PET-OMat-S (machine-learned potential) gives RuCoAl (Cmcm) (-1.6% biaxial strain in the (001) plane) a minimum optical phonon frequency ω_min at the Γ point (imaginary modes negative) of 22.09 cm-1.

DFT-r2SCAN predicts that Nb2B (I4/mcm) has a G-modulus of 156 GPa and a Young's modulus (Y) of 381 GPa.